Compound & Space group & Method & Result \\
\hline
AgAlSe2O8 & C2/m, #12 & MACE-MPA-0 (machine-learned potential) & unit cell volume 351.6 Å³; number of atoms in the cell 24 \\
KSbS2 & Cc, #9 & r²SCAN+rVV10 & unit cell volume 475.8 Å³; number of formula units Z 4 \\
Pt-Ni compound PtNi & R-3m, #166 & GGA-PBEsol & conventional cell volume (hexagonal axes, 6 atoms) 77.98 Å³ \\
Sr-Pt-Zn compound SrPtZn & P4/nmm, #129 & PET-MAD-S 1.6 (machine-learned potential) & volume of the conventional unit cell (6 atoms) 137.9 Å³; volume per atom 22.99 Å³ \\
Y-Zn-Al compound Y2ZnAl & Amm2, #38 & vdW-DF3-opt1 & unit cell volume 185.1 Å³; number of formula units Z 2 \\
ZnCd2Al3Bi3S3 & Cm, #8 & SevenNet-0 (machine-learned potential) & unit cell volume (24 atoms) 689.0 Å³; volume per atom 28.71 Å³ \\
GdAlO2 (gadolinium aluminum oxide) & R-3m, #166 & r²SCAN & conventional cell volume (hexagonal axes, 24 atoms) 385.0 Å³; volume per atom 16.04 Å³ \\
Mn-Ga-Sn compound MnGaSn & I4mm, #107 & r²SCAN & cell volume V 110.7 Å³; number of formula units Z 2 \\
SrZnB2O5 & Ima2, #46 & GGA-PBE & unit cell volume 439.2 Å³; number of atoms in the cell 36; volume per atom 12.20 Å³ \\
NbFeSb (niobium iron antimonide) & F-43m, #216 & GGA-PBEsol & cell volume V (Z = 4) 204.5 Å³; volume per atom 17.04 Å³ \\
Al-Au-Cu compound Al4AuCu & I422, #97 & SOGGA11 & volume of the unit cell (12 atoms) 200.8 Å³ \\
VBrCl2 & C2/m & GGA-PBE & volume of the conventional unit cell 478.1 Å³; number of formula units Z 4 \\
AlGaB2Sb3As & Pm & r²SCAN & volume of the conventional unit cell (8 atoms) 175.7 Å³ \\
Co-Al compound CoAl & P2_13, #198 & GGA-PBE & unit cell volume (Z = 4) 96.88 Å³ \\
InGa5Al2P8 (indium gallium aluminum phosphide) & Cm, #8 & GGA-PBEsol & unit cell volume 665.5 Å³; number of formula units Z 2 \\
Cd8S3Se5 & P2/m, #10 & GGA-PBEsol & unit cell volume 339.6 Å³; number of formula units Z 1 \\
Ni3IrB2 (nickel iridium boride) & C2/m, #12 & r²SCAN & unit cell volume 241.9 Å³; number of formula units Z 4 \\
rutile SnO2 & P42/mnm & LDA & cell volume V 70.46 Å³; number of formula units Z 2 \\
Cu3AsSe2S2 & C2, #5 & r²SCAN & cell volume V 315.4 Å³; number of formula units Z 2; volume per atom 19.71 Å³ \\
BaRuRhP2 (barium ruthenium rhodium phosphide) & I-4m2, #119 & LAK & unit cell volume 207.0 Å³; number of atoms in the cell 10 \\
Hf-Mo-Mn compound Hf2MoMn3 & R-3m, #166 & r²SCAN & unit cell volume (hexagonal axes, 18 atoms) 279.9 Å³ \\
Ta-Nb-Au compound TaNbAu2 & Cmm2, #35 & r²SCAN & unit cell volume 141.4 Å³; number of atoms in the cell 8 \\
Ti7As4 (titanium arsenide) & C2/m, #12 & r²SCAN & volume of the unit cell 711.0 Å³; number of atoms in the cell 44 \\
chalcopyrite ZnSnAs2 & - & BLYP & volume of the conventional unit cell 447.7 Å³; number of atoms in the cell 16; volume per atom 27.98 Å³ \\